First-principles data

## NaSrCd2F8 (space group Pmmm, #47)
r²SCAN results
product of resistivity and electron mean free path along the least favourable axis: 126 ×10⁻¹⁶ Ω m²
degree of transport spin polarisation: -100 %

## CaLaY2Sb4 (space group P2/m)
r2SCAN+rVV10 results
product of resistivity and electron mean free path along the least favourable axis: 42.8 ×10⁻¹⁶ Ω m²

## Sc7Ru2Se2 (space group Imm2, #44)
r²SCAN results
product of resistivity and electron mean free path along the least favourable axis: 44.7 ×10⁻¹⁶ Ω m²
degree of transport spin polarisation: -15 %

## La4Zn3Ge (space group P4/mmm, #123)
r²SCAN results
product of resistivity and electron mean free path along the least favourable axis: 28.4 ×10⁻¹⁶ Ω m²

## Cs3Ag2YF9 (space group P-3m1)
r²SCAN results
product of resistivity and electron mean free path along the least favourable axis: 373 ×10⁻¹⁶ Ω m²
degree of transport spin polarisation: -100 %

## Sc6PdSb2 (space group P-62m, #189)
r²SCAN results
product of resistivity and electron mean free path along the least favourable axis: 51.2 ×10⁻¹⁶ Ω m²
degree of transport spin polarisation: 50 %

## Pd8BBi2 (space group C2/m, #12)
r²SCAN results
product of resistivity and electron mean free path along the least favourable axis: 23.7 ×10⁻¹⁶ Ω m²

## Pd6Cu5Sn (space group Cmmm, #65)
r²SCAN results
product of resistivity and electron mean free path along the least favourable axis: 19.6 ×10⁻¹⁶ Ω m²

## MnPd4Au (space group C2/m)
r²SCAN results
product of resistivity and electron mean free path along the least favourable axis: 14.6 ×10⁻¹⁶ Ω m²

## Ca2RhZn3 (space group R-3m, #166)
r²SCAN results
product of resistivity and electron mean free path along the least favourable axis: 19.2 ×10⁻¹⁶ Ω m²

## V12WSi3 (space group Pmmm)
r²SCAN results
product of resistivity and electron mean free path along the least favourable axis: 20.3 ×10⁻¹⁶ Ω m²

## CoPt4 (space group I4/mmm)
r²SCAN results
product of resistivity and electron mean free path along the least favourable axis: 9.87 ×10⁻¹⁶ Ω m²
degree of transport spin polarisation: 11 %